| Crystal | Symmetry | Case | Theory | Remark | γ [mJ/(mol K²)] | experiment |
|---|---|---|---|---|---|---|
| SrRu2Ge2 (strontium ruthenium germanide) | I4/mmm | - | PBEsol+DMFT | - | 5.370 | - |
| TiFeAs (titanium iron arsenide) | P-62m | - | PBEsol+DMFT | - | 12.921 | - |
| Hf-V-Cu compound Hf2V3Cu | R-3m | - | PBEsol+DMFT | - | 20.646 | - |
| Co3CuAl3 | R3m | +3% uniaxial strain along [0001] | PBEsol+DMFT | - | 54.348 | - |
| HfRuSi | Pnma | - | PBEsol+DMFT | - | 2.295 | - |
| Ta2MnFe | Fm-3m | - | PBEsol+DMFT | - | 20.628 | - |
| BaTiP2 (barium titanium phosphide) | R-3m | - | PBEsol+DMFT | - | 2.116 | - |
| NbBSe | R-3m | - | PBEsol+DMFT | - | 1.761 | - |
| SrCaPd2CuGe3 | P1 | - | PBEsol+DMFT | - | 10.640 | - |
| TiCo4Au | F-43m | - | PBEsol+DMFT | - | 80.34 | - |
| Nb-W-Ir compound NbWIr2 | Pmmm | - | PBEsol+DMFT | - | 6.584 | - |
| VRh | P4/mmm | - | PBEsol+DMFT | - | 7.000 | - |
| MoRh2Co | I4/mmm | (100) surface, 3.8 Å film | PBEsol+DMFT | - | 76.56 | - |
| Co-Pd-Ni compound CoPdNi4 | P3m1 | - | PBEsol+DMFT | - | 103.98 | - |
| Hf-Mn-Fe compound Hf2MnFe3 | R-3m | - | PBEsol+DMFT | - | 36.276 | - |
| Hf-Ni-Co compound Hf4Ni3Co | Pmmm | - | PBEsol+DMFT | - | 21.152 | - |
| Mo-Al compound MoAl5 | Amm2 | - | PBEsol+DMFT | - | 6.612 | - |
| Sr2Ni4Si3 (strontium nickel silicide) | I-4m2 | same cell size and shape as Sr2Pt4Si3 | PBEsol+DMFT | - | 34.578 | - |
| MgV3N (magnesium vanadium nitride) | Pm-3m | - | PBEsol+DMFT | - | 38.410 | - |
| LaYMn2Co2P4 | C222 | - | PBEsol+DMFT | - | 12.69 | - |
| Co4Ag3 | I4/mmm | on the lattice of Ir4Ag3 | PBEsol+DMFT | - | 239.12 | - |
| ordered Mo0.5W1.5CoNi4Cu | I4/mmm | - | PBEsol+DMFT | - | 47.808 | - |
| Fe3C (iron carbide) | P6322 | -0.75% (0001) biaxial strain | PBEsol+DMFT | - | 42.52 | unstrained Fe3C (Pnma): Sommerfeld coefficient = 6.24 mJ/(mol K²) |
| MoTlOF2 | Imma | Imma order | PBEsol+DMFT | - | 17.040 | - |
| ZrNi2Sb (zirconium nickel antimonide) | P63/mmc | - | PBEsol+DMFT | - | 8.552 | - |
| Cr2O (chromium oxide) | P-3m1 | - | PBEsol+DMFT | not the ground state | 20.304 | - |
| CoInSi (cobalt indium silicide) | P21/m | +1% (010) biaxial strain | PBEsol+DMFT | - | 4.899 | - |
| NiPt3Co4 | C222 | - | PBEsol+DMFT | - | 197.68 | - |
| TaRhAl | Imma | - | PBEsol+DMFT | - | 7.467 | - |
| Y2TiCu6 | P6/mmm | - | PBEsol+DMFT | - | 18.324 | - |
| alpha-Sr2VO4 | - | - | PBEsol+DMFT | - | 34.440 | - |
| CoTi2Se4 | C2/m | (110) surface, 10.0 Å film | PBEsol+DMFT | - | 37.156 | - |